Computed values

HSE06 run on CsSrRhO3 [C2/m] finished: calculated band gap = 0.00 eV
r2SCAN run on CaPdAg4 [F-43m] finished: colour CIELAB (L*) = 82, colour CIELAB (a*) = 0.00, colour CIELAB (b*) = 12, colour CIELAB (C*) = 12
r2SCAN+rVV10 run on SSeSn [Pmn2₁] finished: volume = 24.9 Å³/atom
SCAN run on Al₃Ga [Pm3̄m] finished: formation energy = 0.01 eV/atom
r2SCAN run on Ga₄Ru₅Zr [P4/mmm] finished: volume = 14.3 Å³/atom
r2SCAN+rVV10 run on BaIrP(110) surface [Cmce], 9.1 Å film (remark: doubtful) finished: work function = 2.93 eV
r2SCAN+U run on Ca₂O₆TaTi [P2₁/m] finished: bulk over shear modulus = 1.86, longitudinal sound speed = 7.18 km/s, transverse sound speed = 4.02 km/s, mean sound speed = 4.47 km/s, Debye temperature = 583 K, minimum lattice thermal conductivity = 1.6 W/(m K)
r2SCAN+rVV10 run on Cs3NpO2Cl4 [C2/c] finished: elastic constant (C44) = 10.1 GPa, elastic constant (C55) = 9.6 GPa, elastic constant (C66) = 12.0 GPa, elastic constant (C15) = 2.3 GPa, elastic constant (C25) = 3.9 GPa, elastic constant (C35) = -2.9 GPa
r2SCAN run on rhombohedral AgO₃Ta [R3c] finished: elastic constant (C11) = 294 GPa, elastic constant (C12) = 115 GPa, elastic constant (C13) = 138 GPa, elastic constant (C33) = 275 GPa, elastic constant (C44) = 66.8 GPa, elastic constant (C14) = -16.8 GPa
r2SCAN+rVV10 run on ScSCl [Pmmn] finished: shear modulus = 23 GPa, Young's modulus = 56 GPa
r2SCAN run on Mn [I4̄3m] finished: mean on site force constant (Mn) = 109 N/m
r2SCAN run on CoGaZr₄ [P4/mcc] finished: magnetic moment = 0.00 μB/atom
r2SCAN run on As₂CuIn₃Se₂ [P4̄m2], neutral arsenic-on-copper antisite (As_Cu), 32-atom cell finished: mean outward shift of the defect site's first shell of neighbours = 0.229 Å, largest shift of a host atom = 0.242 Å
HSE06 run on Ag₂IrZn₅ [C2/m], neutral silver-on-iridium antisite (Ag_Ir), 32-atom cell finished: density of states within about 0.4 eV of the Fermi level = 0.243 states/eV per atom
r2SCAN run on Np₂S₆Tl₃V [C2/m] finished: sizes of spin moments (with spin-orbit coupling, Np) = 3.22 μB, sizes of spin moments (with spin-orbit coupling, V) = 2.35 μB, net spin moment (with spin-orbit coupling) = 9.71 μB per formula unit
HSE12s run on SeTi [P6̄m2] finished: calculated band gap = 0.00 eV
r2SCAN with spin–orbit coupling run on defect chalcopyrite Ga₂HgTe₄ [I4̄] finished: valence split off energy = 0.84 eV, valence spin splitting = 0.00 meV, conduction spin splitting = 0.00 meV, conduction spin splitting coefficient α = 0.19 eV Å
r2SCAN+rVV10 run on C₁₃H₁₀I₂N₂O [C2/c] finished: electron density of states mass = 2.5 m_e, effective density of conduction states at 300 K = 1e+20 per cm³, distance to the next conduction band = 0.08 eV, hole mass = 3.5 m_e, hole density of states mass = 9.9 m_e, effective density of valence states at 300 K = 7.8e+20 per cm³
r2SCAN+rVV10 run on TiGa₃ (112)/ferroelectric orthorhombic ZrO₂ (100) interface (remark: this method failed a lab check: work of separation) finished: work of separation = 1.56 J/m²
r2SCAN run on Cu₃Pd₆Sn [P2₁/m] finished: magnetic moment = 0.00 μB/atom
r2SCAN run on MgN₂Th [R3̄m] finished: shear modulus = 45 GPa, Young's modulus = 120 GPa
PBEsol+SOC run on Cu₂Ga₂O₅ [R3m] finished: density of states within about 0.2 eV of the Fermi level = 0.575 states/eV per atom, largest spin moment on one atom = 0.579 μB, largest orbital moment on one atom, in size = 0.088 μB
r2SCAN run on L12 Pd₃Ti finished: mean on site force constant (Ti) = 91 N/m, mean on site force constant (Pd) = 153 N/m
r2SCAN+rVV10 with HSE06 band edges run on stibioclaudetite (SbAsO3) [P21/c], V on As's site, in the growth that favours it most finished: formation energy with Fermi level at valence band top (charge +1) = 0.42 eV, formation energy with Fermi level at valence band top (charge 0) = 2.41 eV, formation energy with Fermi level at valence band top (charge -1) = 5.75 eV, formation energy with Fermi level at valence band top (charge -2) = 9.18 eV, formation energy with Fermi level at valence band top (charge -3) = 13.14 eV
r2SCAN shifted to the HSE06 gap run on K₅O₅Ta [C2/c] finished: refractive index at long wavelengths = 1.70, electronic permittivity = 2.89, refractive index at 589 nm = 1.73, birefringence at long wavelengths = 0.026, birefringence at 589 nm = 0.032, Abbe number = 35
HSE06 run on Na₂O₆PdTl₂ [C2/m] finished: calculated least direct gap = 2.87 eV, calculated band gap with spin-orbit coupling = 2.74 eV, calculated least direct gap with spin-orbit coupling = 2.87 eV
r2SCAN run on Rb2LiBiF6 [Fm-3m] finished: volume = 16.3 Å³/atom
r2SCAN run on Rh₄Sc₅Zr [P4/mmm] finished: resistivity times mean free path along worst axis = 28.5 ×10⁻¹⁶ Ω m²
r2SCAN run on Rh₃Ti₅ [P4/mmm] finished: nearest neighbours (Ti–Rh) = 2.64 Å
r2SCAN run on Ir₄MnTi₅ [P4/mmm] finished: electrons per atom (filled shells, Ti 3d) = 2.8, band centre from the Fermi level (filled shells, Ti 3d) = -2.83 eV, electrons per atom (filled shells, Mn 3d) = 6.0, band centre from the Fermi level (filled shells, Mn 3d) = -1.76 eV, electrons per atom (filled shells, Ir 5d) = 8.0, band centre from the Fermi level (filled shells, Ir 5d) = -3.81 eV
r2SCAN+rVV10 run on Dy₂Hf₂O₇ [Fd3̄m] finished: electron effective mass = 0.65 m_e
r2SCAN run on In₀.₇Sc₁.₃Ge₂O₇ [C2/m], chemically disordered alloy (remark: The cell didn't keep the structure that is given, since the atoms of one kind of site moved 0.09 Å together, so its values are those of a distorted form) finished: mean lengths of the given structures bonds (Sc–O) = 2.13 Å, mean lengths of the given structures bonds (In–O) = 2.18 Å